Calculated properties

Crystal	Symmetry	System	Functional	Remark	Energy of formation [eV]
UB2	P6/mmm	neutral B vacancy, 36-atom cell, U-rich	r2SCAN	-	2.6
Ni5InP	P4/mmm	neutral vacant In site, 28-atom supercell, elemental reference states	OFR2	doubtful: it includes the strain energy of another functional's geometry	3.2
TeBr4	C2/c	neutral He interstitial defect, 30-atom simulation cell, Te-rich chemical potentials	BEEF-vdW	doubtful: it includes the strain energy of another functional's geometry	0.3
Bi3Se3O	P6_3/m	neutral antisite Bi on the Se sublattice, 28-atom supercell, elemental reference states	LDA	doubtful: it includes the strain energy of another functional's geometry	0.9
Ca2PdCu4Ge3	P-4m2	neutral interstitial Ge, 30-atom supercell, elemental reference states	r2SCAN	-	1.5
Z phase (NbCrN)	-	neutral vacant N site, 24-atom supercell, elemental reference states	PBEsol	-	2.8
Ba2TaS2Se2	I4/mmm	neutral vacant Se site, 35-atom supercell, elemental reference states	PET-OMat-S (machine-learned potential)	-	2.7
NbV2	Fd-3m	neutral antisite Nb on the vanadium sublattice, 24-atom simulation cell, Nb-rich chemical potentials	r²SCAN+SOC	-	0.3
LaCu4Al8	Immm	neutral vacant Cu site, 26-atom supercell, elemental reference states	PET-OMat-S (machine-learned potential)	-	1.0
ScNb2B6	P-31m	neutral vacant B site, 54-atom supercell, elemental reference states	r2SCAN	-	1.7
GaAlNAs	P222_1	neutral vacant Ga site, 32-atom supercell, elemental reference states	r2SCAN	-	1.2
Ti5V3C4	Cm	neutral vacant C site (site 1 of 4), 36-atom supercell, elemental reference states	MACE-MPA-0 (machine-learned potential)	-	2.4
TlHSnF6	P1	neutral vacant F site (site 6 of 6), 36-atom supercell, elemental reference states	HSE06	doubtful: it includes the strain energy of another functional's geometry	4.1
Sc4Ag2ZnAl	R-3m	neutral antisite Ag on the Zn sublattice, 32-atom supercell, elemental reference states	PBEsol	-	0.1
spinel MnCr2S4	Fd-3m	neutral vacant Mn site, μ_Mn at the Mn-rich limit	r2SCAN	-	3.6
MoCo5PtAl	Amm2	neutral vacant Co site (site 3 of 3), 32-atom supercell, elemental reference states	r2SCAN	doubtful: it includes the strain energy of another functional's geometry	1.3
Rb4Zn2PbSn	Amm2	neutral interstitial Sn, 32-atom supercell, elemental reference states	r2SCAN	doubtful: this method may have relaxed the cell to another structure than the given one	0.9
InGa3PAs3	R3m	neutral antisite P on the Ga sublattice (site 2 of 3), 32-atom supercell, elemental reference states	LDA	doubtful: it includes the strain energy of another functional's geometry	2.1
Ag2H2OFI	P21	neutral Ag vacancy (7-fold site), 28-atom cell, from the pure elements	HSE06	doubtful: it includes the strain energy of another functional's geometry	1.5
NaGeBiTe3	P3m1	neutral Bi vacancy, 24-atom cell, from the pure elements	PET-OMat-S (machine-learned potential)	-	2.3
La2Cu2Al	C2/c	neutral vacant Cu site, μ_Cu at the Cu-rich limit	r2SCAN	-	0.6
Cd7HgS2Se6	P3m1	neutral vacant Cd site (site 2 of 3), 32-atom supercell, elemental reference states	HSE06	doubtful: it includes the strain energy of another functional's geometry	4.5
Ca3IrSn3	P-1	neutral N interstitial defect, 28-atom supercell, elemental reference states	r²SCAN+D3(BJ)	doubtful: it includes the strain energy of another functional's geometry	0.2
defect chalcopyrite CoGa2S4	-	neutral vacant Co site, μ_Co at the Co-rich limit	r2SCAN	-	3.2